First-principles data

With rev-vdW-DF2, we obtain for ZrSn3TeSe7 (space group Pm, #6) (remark: doubtful: it includes the strain energy of another functional's geometry) an E_mix (ref. ZrSn3Se8 and ZrSn3Te8, both P2/m) of 6.105 meV atom⁻¹.